Calculated properties

formula, symmetry, system, method, remark, result, expt.
bismuth silicon oxide (Bi12SiO20), "I23, cubic", -, DFT-r2SCAN, signs depend on the cell's orientation, piezoelectric strain coefficient (d14) -23.5 pC/N, "piezoelectric coefficient d14 = 40 pC/N (cubic, single crystal)"
Ga1 Hg2 Na1 S4, "I-42m, tetragonal", "biaxial ε∥ = +2.25%, (001) plane", DFT-HSE06, -, "calculated smallest direct gap 1.592 eV; hole mass (harmonic mean over directions) 0.420 m_e; energy relative to the unstrained cell 3.164 meV/atom; mean in-plane stress, positive in tension 0.936 GPa", -
Co6 Nb1 Ni3 Ti2, "R3m, rhombohedral", -, DFT-PBEsol, without LO-TO splitting, highest zone-center phonon 302 cm⁻¹, -
ordered LiBr0.8Cl0.2, "P3m1, trigonal", -, DFT-r2SCAN, -, mean Bader basin volume (Li) 3.8 Å³; mean Bader basin volume (Br) 45.1 Å³; mean Bader basin volume (Cl) 39.7 Å³, -